Computed values

rutile SnO2 (P42/mnm), Sn vacancy; DFT (r2SCAN) (remark: the host may rearrange around v_Sn(-1); v_Sn can rearrange into a lower defect); metastable charge-state transition level (−/2−) referenced to the VBM 1.22 eV
Tl (P63/mmc); HSE06+D3; lattice parameter a 3.450 angstrom; unit cell dimension c 5.375 angstrom; vs observed: a = 3.456 Å (α hexagonal)